DFT results

When Ba2AuGaP (P21/m) is calculated with r2SCAN+rVV10, the lightness (L*) is 63, the CIELAB a* is -1, the b* value is -9 and the chroma C* is 9.
When CrMn5Fe2 (I4/mmm) is calculated with r2SCAN, the lightness (L*) is 82, the CIELAB a* is 1, the b* value is 7 and the chroma C* is 7.
When orthorhombic Cu5Zn (Cmmm) is calculated with r2SCAN, the lightness (L*) is 88, the CIELAB a* is 6, the b* value is 12 and the chroma C* is 14.
We ran r2SCAN+rVV10 on trigonal Au2CsKTe2 (P-3m1) and found that its lightness (L*) is 56, its CIELAB a* is 1, its b* value is -5 and its chroma C* is 6.
When rhombohedral BiNbSe2 (R-3m) is calculated with r2SCAN, the lightness (L*) is 77, the CIELAB a* is 2, the b* value is 6 and the chroma C* is 7.
When tetragonal CaGePRu2 (I4mm) is calculated with r2SCAN, the lightness (L*) is 73, the CIELAB a* is -4, the b* value is 6 and the chroma C* is 7.
When orthorhombic GeLaRe4Si (Amm2) is calculated with r2SCAN, the lightness (L*) is 72, the CIELAB a* is 0.00, the b* value is -5 and the chroma C* is 5.
We ran r2SCAN on trigonal NiZn6Zr2 (P-3m1) and found that its lightness (L*) is 79, its CIELAB a* is -1, its b* value is 0.00 and its chroma C* is 1.
When orthorhombic Al4CoY (Pmma) is calculated with r2SCAN, the lightness (L*) is 78, the CIELAB a* is 4, the b* value is 0.00 and the chroma C* is 4.
When rhombohedral Ga3IrMg2 (R-3m) is calculated with r2SCAN, the lightness (L*) is 82, the CIELAB a* is -1, the b* value is 8 and the chroma C* is 8.
We ran r2SCAN on tetragonal Nb5Pd4Si4 (I4/m) and found that its lightness (L*) is 77, its CIELAB a* is 1, its b* value is 2 and its chroma C* is 3.
We ran r2SCAN on Fe2TiSb (Fm-3m) and found that its lightness (L*) is 75, its CIELAB a* is 1, its b* value is -4 and its chroma C* is 4.
We ran r2SCAN+rVV10 on tetragonal BiInSn2 (P4/mmm) and found that its lightness (L*) is 91, its CIELAB a* is -1, its b* value is 0.00 and its chroma C* is 1.
We ran r2SCAN+rVV10 on monoclinic Ba2Bi2Sn3 (C2/m) and found that its lightness (L*) is 80, its CIELAB a* is 1, its b* value is 0.00 and its chroma C* is 1.
We ran r2SCAN on hexagonal GeLiNd (P-62m) and found that its lightness (L*) is 77, its CIELAB a* is -3, its b* value is 2 and its chroma C* is 3.
When monoclinic NNbTi3 (C2/m) is calculated with r2SCAN, the lightness (L*) is 79, the CIELAB a* is 1, the b* value is 3 and the chroma C* is 4.
When orthorhombic La2NiRu (Amm2) is calculated with r2SCAN, the lightness (L*) is 82, the CIELAB a* is -1, the b* value is 3 and the chroma C* is 3.
We ran r2SCAN on orthorhombic CoIrNi2 (Pmm2) and found that its lightness (L*) is 87, its CIELAB a* is -1, its b* value is 2 and its chroma C* is 2.
We ran r2SCAN on Cu2AuGa (P4/mmm) and found that its lightness (L*) is 86, its CIELAB a* is -2, its b* value is 10 and its chroma C* is 10.
When Ru2MoAl (P4/mmm) is calculated with r2SCAN, the lightness (L*) is 80, the CIELAB a* is 0.00, the b* value is 1 and the chroma C* is 1.
When CaAgGe (Imm2) is calculated with r2SCAN, the lightness (L*) is 77, the CIELAB a* is -2, the b* value is -5 and the chroma C* is 6.
When hexagonal AsC2Hf4Sb (P-6m2) is calculated with r2SCAN, the lightness (L*) is 76, the CIELAB a* is 2, the b* value is 9 and the chroma C* is 10.
When tetragonal AsCa2Pt4Si3 (P-4m2) is calculated with r2SCAN, the lightness (L*) is 80, the CIELAB a* is 3, the b* value is 8 and the chroma C* is 8.
We ran r2SCAN on monoclinic CuPd4Ti (C2/m) and found that its lightness (L*) is 83, its CIELAB a* is 0.00, its b* value is -3 and its chroma C* is 3.
When monoclinic Ca2Ga2LaPd4 (C2/m) is calculated with r2SCAN, the lightness (L*) is 76, the CIELAB a* is 5, the b* value is 6 and the chroma C* is 7.
We ran r2SCAN on hexagonal B2Ru3Y (P6/mmm) and found that its lightness (L*) is 73, its CIELAB a* is 11, its b* value is 1 and its chroma C* is 11.
When monoclinic GaLa3Ni (C2/m) is calculated with r2SCAN, the lightness (L*) is 81, the CIELAB a* is 0.00, the b* value is 0.00 and the chroma C* is 0.00.
We ran r2SCAN on monoclinic GaIr2 (P2/m) and found that its lightness (L*) is 81, its CIELAB a* is 1, its b* value is 4 and its chroma C* is 4.
We ran r2SCAN on trigonal Al2EuGe2 (P-3m1) and found that its lightness (L*) is 70, its CIELAB a* is 1, its b* value is -7 and its chroma C* is 7.
When Ca4Pd2Pt (R-3m) is calculated with r2SCAN, the lightness (L*) is 81, the CIELAB a* is -2, the b* value is 5 and the chroma C* is 6.
When CaCuAu (C2/m) is calculated with r2SCAN, the lightness (L*) is 83, the CIELAB a* is -5, the b* value is 7 and the chroma C* is 9.
We ran r2SCAN on Rh2MnSb (I4/mmm) and found that its lightness (L*) is 75, its CIELAB a* is 1 and its b* value is 2.